r2SCAN+rVV10 gives Ac1 Na2 Pu1 Se4 in P2/m, no. 10 a formation energy of -1.87 eV/atom. r2SCAN+rVV10 with HSE06 band edges gives the TiW(110) [Fd-3m] [bcc (110)]/BP(110) [F-43m] interface (remark: this method failed a lab check: a barrier's change between two metals on one substrate) an electron barrier of 0.957 eV and a hole barrier of 0.993 eV. HSE06 + SOC predicts that holes in Sr2CaIn2As4 in C2/m has a highest power factor over relaxation time (300 K) of 6.8 ×10¹⁰ W/(m K² s), a highest power factor over relaxation time (600 K) of 19 ×10¹⁰ W/(m K² s) and a highest power factor over relaxation time (900 K) of 35 ×10¹⁰ W/(m K² s). HSE06 + SOC predicts that Cu1 Ge1 Se7 Y3 in P6$_3$, no. 173 has a undoped conductivity over relaxation time (900 K) of 3e-05 ×10¹⁸ per Ω m s. DFT (r2SCAN) gives Al2 Rh4 Sc1 Ti1 in P4/mmm, no. 123 an elastic constant (C11) of 308 GPa, an elastic constant (C12) of 110 GPa, an elastic constant (C13) of 171 GPa, an elastic constant (C33) of 242 GPa, an elastic constant (C44) of 100 GPa and an elastic constant (C66) of 45.2 GPa. DFT (r2SCAN) gives Bi1 O11 Pt4 Sr4 in P-1, no. 2 an electron density of states mass of 1.9 m_e, an effective density of conduction states at 300 K of 6.6e+19 per cm³, a distance to the next conduction band of its spin of 0.10 eV, a hole mass of 4.2 m_e, a hole density of states mass of 5.7 m_e and an effective density of valence states at 300 K of 3.4e+20 per cm³. DFT (r2SCAN) gives C1 Ti2 in P-3m1, no. 164 a bulk modulus of 144 GPa. DFT (PBEsol) gives Cu2 Ge1 S2 Se2 Zn1 in Fmm2, no. 42 a formation energy of -0.40 eV/atom. DFT (r2SCAN) gives the (103) Ag3 Al1 Ga2 Se6 surface in I-4, no. 82 (outermost layer 3 Ag, subsurface 3 Se, 3 Ag, 3 Se and GaAl$_2$, from the bulk band edges) a surface electron affinity of 4.46 eV. DFT (r2SCAN) predicts that B3 La1 O10 Sr4 in Cm, no. 8 has a rms displacement at 298 K (B, a) of 0.088 Å, a rms displacement at 298 K (B, b) of 0.089 Å, a rms displacement at 298 K (B, c) of 0.089 Å, a rms displacement at 298 K (O, a) of 0.113 Å, a rms displacement at 298 K (O, b) of 0.123 Å and a rms displacement at 298 K (O, c) of 0.115 Å. DFT (r2SCAN) predicts that O2 Te1 Zr2 in I4/mmm, no. 139 has a net magnetic moment of 0.00 μB/atom. r2SCAN+rVV10 gives P-6m2 GaSe(0001) on I-42d ZnSiAs2(110) a work of separation of 0.21 J/m², a shortest distance across of 3.56 Å and an interface dipole of -0.05 eV.